Computed values

We ran r2SCAN+rVV10 on Mg(0001) deposited on SrSi$_6$N$_8$(010) (remark: this method failed a lab check: work of separation) and found that its ideal work of separation is 1.71 J m⁻².
When R-3m YOF(0001) on P6322 BaAl2O4(0001) is calculated with r2SCAN+rVV10, the ideal work of separation is 1.16 J m⁻², the shortest interfacial contact distance is 1.77 angstrom and the interface dipole is -0.16 eV.
When the interface between NiAl(110) and NaCl(001) (rock salt structure) is calculated with r2SCAN+rVV10 (remark: this method failed a lab check: a work of adhesion's change between two substrates), the ideal work of separation is 0.270 J m⁻², the metal–substrate work of adhesion W$_a$ (not exceeding 2σ_metal) is 0.272 J m⁻² and the θ$_c$ is 150 °.
We ran r2SCAN+rVV10 on Ag$_2$ZnSnS$_4$(001) deposited on PdSe(001) and found that its ideal work of separation is 1.19 J m⁻², its shortest interfacial contact distance is 2.35 angstrom and its interface dipole is -0.81 eV.
When P63/mmc CuScO2(10-10) on P-3m1 HfS2(0001) is calculated with r2SCAN+rVV10, the ideal work of separation is 0.33 J m⁻², the shortest interfacial contact distance is 2.92 angstrom and the interface dipole is -0.13 eV.
We ran r2SCAN+rVV10 on P-6m2 GaSe(0001) on R-3m Bi2Te3(0001) and found that its ideal work of separation is 0.210 J m⁻², its shortest interfacial contact distance is 3.72 angstrom and its interface dipole is -0.0416 eV.
We ran r2SCAN+rVV10 on CaSc$_2$O$_4$(100) deposited on hexagonal MoTe$_2$(0001) and found that its ideal work of separation is 0.371 J m⁻², its shortest interfacial contact distance is 3.16 angstrom and its interface dipole is -0.177 eV.
We ran r2SCAN+rVV10 on Mo$_3$Te$_4$(11$\bar{2}$0) deposited on ThTe(100) and found that its ideal work of separation is 2.52 J m⁻², its shortest interfacial contact distance is 3.05 angstrom and its Φ(film) − Φ(substrate) is 1.14 eV.
When AgNH$_3$Br in bilayer form is calculated with r2SCAN+rVV10, the W$_{sep}$ is 0.314 J m⁻², the tangential stiffness is 14.9 GPa/nm and the van der Waals gap (nucleus to nucleus) is 0.971 angstrom.
When CuGaO$_2$(01$\bar{1}$2) deposited on MoSe$_2$(0001), fit 2 is calculated with r2SCAN+rVV10, the ideal work of separation is 0.464 J m⁻², the shortest interfacial contact distance is 3.03 angstrom and the interface dipole is 0.0976 eV.
When Pt(111) deposited on AgTaF$_6$(102) is calculated with r2SCAN+rVV10 (remark: this method failed a lab check: work of separation), the ideal work of separation is 0.76 J m⁻².
When Cmcm LaRh(010) on R-3m SrCN2(01-12) is calculated with r2SCAN+rVV10 (remark: this method failed a lab check: work of separation), the ideal work of separation is 0.86 J m⁻².
We ran r2SCAN+rVV10 on RbAu(100) deposited on TiO$_2$(100) [P4$_2$/mnm] and found that its ideal work of separation is 0.688 J m⁻² and its shortest interfacial contact distance is 2.72 angstrom.
We ran r2SCAN+rVV10 on In(101) deposited on SrPd$_2$(111) and found that its ideal work of separation is 1.73 J m⁻², its shortest interfacial contact distance is 2.78 angstrom and its Φ(film) − Φ(substrate) is 1.06 eV.
When R-3c InF3(01-12) on P-4m2 Ga2AsP(100) [zincblende (110)] is calculated with r2SCAN+rVV10, the ideal work of separation is 0.823 J m⁻², the shortest interfacial contact distance is 1.90 angstrom and the interface dipole is 0.224 eV.
When Ia-3 La2O3(110) on I-42d CdSiAs2(110) is calculated with r2SCAN+rVV10, the ideal work of separation is 1.47 J m⁻², the shortest interfacial contact distance is 1.65 angstrom and the interface dipole is -2.97 eV.
We ran r2SCAN+rVV10 on Y$_2$C(0001) deposited on tetragonal HfO$_2$(101) (remark: this method failed a lab check: work of separation) and found that its ideal work of separation is 1.84 J m⁻².
When HgIn(01$\bar{1}$2) deposited on AlAsO$_4$(01$\bar{1}$2) is calculated with r2SCAN+rVV10 (remark: this method failed a lab check: work of separation), the ideal work of separation is 1.00 J m⁻².
When Xe(110) deposited on GaSb(110) is calculated with r2SCAN+rVV10, the ideal work of separation is 0.191 J m⁻², the shortest interfacial contact distance is 3.73 angstrom and the interface dipole is -0.368 eV.
We ran r2SCAN+rVV10 on SnO(001) deposited on SrSnO$_3$(010) and found that its ideal work of separation is 0.85 J m⁻², its shortest interfacial contact distance is 2.08 angstrom and its interface dipole is 0.34 eV.
We ran r2SCAN+rVV10 on F-43m AlSb(100) on I4/mmm Sr2TiO4(001) and found that its ideal work of separation is 1.20 J m⁻², its shortest interfacial contact distance is 1.76 angstrom and its interface dipole is 3.39 eV.
When TbAs(100) deposited on Ti$_2$AlC(0001) is calculated with r2SCAN+rVV10, the ideal work of separation is 2.52 J m⁻², the shortest interfacial contact distance is 2.61 angstrom and the Φ(film) − Φ(substrate) is -0.818 eV.
When Fd-3m Si(100) on I41/amd TiO2(112) is calculated with r2SCAN+rVV10, the ideal work of separation is 1.35 J m⁻², the shortest interfacial contact distance is 1.67 angstrom and the interface dipole is -0.956 eV.
We ran r2SCAN+rVV10 on ScSb(100) deposited on CoGa(110) and found that its ideal work of separation is 1.83 J m⁻², its shortest interfacial contact distance is 2.53 angstrom and its Φ(film) − Φ(substrate) is -0.765 eV.
We ran r2SCAN+rVV10 on the interface between Pt(111) and LaPO$_4$(001) (monazite structure) (remark: this method failed a lab check: a work of adhesion's change between two substrates) and found that its ideal work of separation is 0.84 J m⁻², its metal–substrate work of adhesion W$_a$ (not exceeding 2σ_metal) is 0.84 J m⁻² and its θ$_c$ is 127 °.
We ran r2SCAN+rVV10 on Pb$_3$O$_4$(100) deposited on Si(110), fit 3 and found that its ideal work of separation is 2.94 J m⁻², its shortest interfacial contact distance is 1.63 angstrom and its interface dipole is 0.474 eV.
When ZnPdF$_6$(01$\bar{1}$2) deposited on WS$_2$(0001) is calculated with r2SCAN+rVV10, the ideal work of separation is 0.311 J m⁻², the shortest interfacial contact distance is 2.73 angstrom and the interface dipole is 2.29 eV.
We ran r2SCAN+rVV10 on Fm-3m KBr(110) on R-3m RbLaO2(0001), fit 3 and found that its ideal work of separation is 0.142 J m⁻², its shortest interfacial contact distance is 3.36 angstrom and its interface dipole is 0.143 eV.
We ran r2SCAN+rVV10 on InP(110) deposited on InGaAs$_2$(112) [zincblende (110)], fit 2 and found that its work of separation W$_{sep}$ is 1.61 J m⁻², its shortest interfacial contact distance is 2.38 angstrom and its interface dipole is 0.05 eV.
We ran r2SCAN+rVV10 on Nb$_2$AlC(0001) deposited on AlN(11$\bar{2}$0), fit 3 (remark: this method failed a lab check: work of separation) and found that its ideal work of separation is 2.87 J m⁻².
We ran r2SCAN+rVV10 on PbTe(100) deposited on Ba$_2$ZnBi$_2$(010) and found that its ideal work of separation is 0.61 J m⁻² and its shortest interfacial contact distance is 3.29 angstrom.
When CuAlSe$_2$(101) deposited on AgGaS$_2$(101) is calculated with r2SCAN+rVV10, the ideal work of separation is 1.28 J m⁻², the shortest interfacial contact distance is 2.26 angstrom and the interface dipole is -0.189 eV.